Calculated properties

formula & symmetry & system & theory & result \\
\hline
CrAl2 & Pnma, no. 62 & - & DFT-r2SCAN & colour parameter L* 80; CIE a* 2; CIELAB b* 3; C*_ab 4 \\
Li2CdSiSe3Te & Cm & - & MS2 & electron effective mass m* 0.21 m₀ \\
In4P3Sb & Amm2, no. 38 & +1.5% biaxial strain parallel to (100), zero out-of-plane strain & DFT-PBEsol & frequency of the lowest Γ-point optical mode (negative values denote imaginary frequencies) 36.62 cm⁻¹ \\
Sr4OBr6 & P6_3mc, no. 186 & - & r2SCAN and r2SCAN+rVV10 & high-frequency relative permittivity 3.31; ionic contribution to the dielectric constant 4.78; refraction index 1.82; linear birefringence 0.008; normal-incidence reflectance below the band gap 0.085; high-frequency polarizability α_∞ 32.7 Å³ per formula unit \\
CsCeMnO3 & Cmcm, no. 63 & - & r2SCAN+U & B_0 44 GPa \\
La2CuZn4Al3 & P-4m2 & - & DFT-r2SCAN & imaginary dielectric function ε_2 (interband only) at 3 eV 13; imaginary dielectric function ε_2 (interband only) at 5 eV 8.8 \\
AgIn2SbO6 & R3 & - & DFT-HSE06 & calculated energy gap 1.54 eV \\
HfZrSbP & P6_3mc, no. 186 & - & DFT-r2SCAN & imaginary dielectric function ε_2 (interband only) at 0.5 eV 56; imaginary dielectric function ε_2 (interband only) at 0.75 eV 42; imaginary dielectric function ε_2 (interband only) at 1 eV 33; imaginary dielectric function ε_2 (interband only) at 1.25 eV 28; imaginary dielectric function ε_2 (interband only) at 1.5 eV 23; imaginary dielectric function ε_2 (interband only) at 2 eV 14 \\
phosphophyllite (Zn2Fe(PO4)2·4H2O) & - & - & r2SCAN+U & μ_0M 0.20 T \\
Ba2FeSbO6 & Fm-3m, no. 225 & - & r2SCAN+U and HSE06 & high-frequency relative permittivity 4.65; ionic contribution to the dielectric constant 18.6; refraction index 2.16; linear birefringence 0.000; normal-incidence reflectance below the band gap 0.134; high-frequency polarizability α_∞ 17.5 Å³ per formula unit \\
CsV2TeO8 & P-3, no. 147 & - & DFT-r2SCAN & tellurium 5p occupation number per atom 1.3; band center ε_5p − E_F of occupied Te states -7.80 eV; oxygen 2p occupation number per atom 4.8; band center ε_2p − E_F of occupied O states -4.42 eV \\
KVO(SO4)2 & P212121 & - & DFT-r2SCAN & ΔE_f -1.86 eV/atom \\